Calculations on ScPtSn (P63mc, #186) with PBEsol yield a unit-cell volume (6 atoms) of 116.9 Å³.
With r2SCAN, we obtain for Ca2RuO5 (P212121, #19) a unit cell volume of 396.5 Å³ and a number of atoms in the cell of 32.
With PBE, we obtain for SrGaSnH (P3m1, #156) a volume of the conventional unit cell (Z = 1) of 90.14 Å³.
With PET-OMAD-S (machine-learned potential), we obtain for CsSnClI2 (Pmmm, #47) a unit-cell volume of 202.4 Å³ and a number of formula units Z of 1.
With PBE, we obtain for Ba2HfPbO6 (P4/mmm, #123) a cell volume V of 155.7 Å³ and a number of atoms in the cell of 10.
Calculations on Ti3Ag2Ge3 (C2/m, #12) with r2SCAN yield a unit cell volume of 2638 Å³ and a number of formula units Z of 20.
Calculations on Cs2IrCl4Br2 (I4/mmm) with CHGNet 0.3.0 (machine-learned potential) yield a unit cell volume of 615.9 Å³, a number of atoms in the cell of 18 and a volume per atom of 34.22 Å³.
With r²SCAN+U, we obtain for Ca4TiO5 (C2/m) a volume of the conventional unit cell (Z = 2) of 261.2 Å³.
Calculations on Ba4Nb14O23 (Cmmm, #65) with r2SCAN yield a unit cell volume of 1079 Å³ and a number of atoms in the cell of 82.
With r²SCAN+U, we obtain for CdNiF6 (R-3, #148) a volume of the conventional unit cell (hexagonal axes, Z = 3) of 294.0 Å³.
Calculations on Mg2NF (I41/amd) with MS0 yield a cell volume of 174.2 Å³ and a number of atoms in the cell of 16.
Calculations on K3Pr2TbSe6 (C2/m, #12) with r²SCAN+rVV10 yield a unit cell volume of 725.0 Å³ and a number of atoms in the cell of 24.
Calculations on La5In3 (P63/mcm, #193) with r2SCAN yield a cell volume V of 554.4 Å³, a number of formula units Z of 2 and a volume per atom of 34.65 Å³.
Calculations on Hf2NbC2N (Imm2, #44) with r²SCAN+SOC yield a cell volume (Z = 2) of 141.6 Å³.
Calculations on Ba3Hg5 (P63/mcm, #193) with r2SCAN yield a unit cell volume (16 atoms) of 569.0 Å³.
With r2SCAN, we obtain for Cu2ZnS3 (P63/mmc, #194) a unit cell volume of 211.2 Å³ and a number of formula units Z of 2.